DFT results

CdSc2S4 thiospinel | PBE+D3 | unit-cell volume (Z = 8): 1222 Å³
HfZr2Si4Se (I-4m2) | r²SCAN | unit-cell volume (Z = 4): 560.0 Å³
sodium chromite (C2/m) | SevenNet-0 (machine-learned potential) | unit-cell volume: 86.22 Å³ | number of formula units Z: 2
In3P2Sb (Cmc2_1) | PET-OMAD-S (machine-learned potential) | unit-cell volume: 676.6 Å³ | number of formula units Z: 4 | volume per atom: 28.19 Å³
wurtzite lithium fluoride | r2SCAN+D3(BJ) | unit-cell volume (4 atoms): 39.25 Å³
CrB-type ZrPt | rev-vdW-DF2 | unit-cell volume: 152.5 Å³ | number of formula units Z: 4
RhCoPd2As2 (P-4m2) | r²SCAN | unit-cell volume (6 atoms): 87.86 Å³
MgZr3N (Pm-3m) | MACE-MPA-0 (machine-learned potential) | unit-cell volume (Z = 1): 92.60 Å³
TiGeO4 (I4_1/a) | SevenNet-0 (machine-learned potential) | unit-cell volume: 237.5 Å³ | number of formula units Z: 4
Sc8AlInN10 (R-3m) | PBE | unit-cell volume (hexagonal axes): 683.7 Å³ | number of formula units Z: 3
LuAP (R32) | PBE | unit-cell volume (hexagonal axes, 30 atoms): 338.6 Å³ | volume per atom: 11.29 Å³
NiSnTeO6 (P-31c) | HSE06 | unit-cell volume: 196.9 Å³ | number of formula units Z: 2
Mn5Co6Cd (Cmmm) | PBEsol | unit-cell volume (Z = 2): 276.6 Å³ | volume per atom: 11.52 Å³
BaCdCu2Hg (F222) | BEEF-vdW | unit-cell volume (Z = 4): 501.3 Å³
Ge2C (Imm2) | r²SCAN | unit-cell volume (12 atoms): 180.2 Å³
Pt5Ni4 (C2/m) | MACE-MPA-0 (machine-learned potential) | unit-cell volume: 248.0 Å³ | number of atoms in the cell: 18 | volume per atom: 13.78 Å³
gallium(III) oxide (P6_3/mmc) | AM05 | unit-cell volume: 104.0 Å³ | number of formula units Z: 2
Ni4InGaSn2 (Pmmm) | PET-OMat-S (machine-learned potential) | unit-cell volume: 121.6 Å³ | number of formula units Z: 1 | volume per atom: 15.21 Å³
V2Pd2C (R-3m) | PET-OMat-S (machine-learned potential) | unit-cell volume (hexagonal axes): 189.5 Å³ | number of atoms in the cell: 15
NbP (Fm-3m) | PBE | unit-cell volume (8 atoms): 130.3 Å³
AlB3N4 (Imm2) | PBE+D3(BJ) | unit-cell volume (16 atoms): 158.1 Å³ | volume per atom: 9.884 Å³
Sc3IrGa2Al3 (P-62m) | PBEsol | unit-cell volume (Z = 1): 155.5 Å³
Rb2CuFeCl6 (Fm-3m) | r2SCAN+U+rVV10 | unit-cell volume: 936.4 Å³ | number of atoms in the cell: 40 | volume per atom: 23.41 Å³
copper(I) telluride (C2/m) | rVV10 | unit-cell volume: 235.1 Å³ | number of atoms in the cell: 12
TaW6Al (R-3m) | r2SCAN+SOC | unit-cell volume (hexagonal axes, Z = 3): 383.6 Å³
zinc-blende cadmium sulphide | r²SCAN | unit-cell volume: 203.1 Å³ | number of formula units Z: 4
Ir4Sn3Pb5 (P-43m) | LDA | unit-cell volume (Z = 1): 272.0 Å³
spinel CoCr2O4 (Fd-3m) | PBE+U | unit-cell volume: 607.0 Å³ | number of atoms in the cell: 56
AgMnPtO6 (C2/c) | r²SCAN | unit-cell volume: 399.6 Å³ | number of formula units Z: 4 | volume per atom: 11.10 Å³
Ni8Si (I4/mmm) | HSEsol (remark: doubtful) | unit-cell volume: 188.3 Å³ | number of formula units Z: 2 | volume per atom: 10.46 Å³
Sr2YLuAg2Se6 (Cm) | PET-MAD-S 1.6 (machine-learned potential) | unit-cell volume (24 atoms): 623.2 Å³ | volume per atom: 25.96 Å³
Rh2PdAlSi2 (P2_12_12_1) | r²SCAN | unit-cell volume (Z = 4): 321.8 Å³